{"formula": "YGe2NbO8", "sg": "I-4m2", "xc": "r²SCAN", "bulk modulus K [GPa]": 199}
{"formula": "α-ZrNI", "sg": "Pmmn", "xc": "r2SCAN+rVV10", "bulk modulus K [GPa]": 42}